First-principles data

HISS run on Au2CuIn4 [R-3m, no. 166] finished: density of states within about 0.2 eV of the Fermi level = 0.324 states/eV per atom
r²SCAN run on Co2Pt2Cu3 [C2/m, no. 12] finished: density of states within about 0.2 eV of the Fermi level = 0.621 states/eV per atom, spin polarisation near the Fermi level = -50.08 %, largest spin moment on one atom = 1.996 μB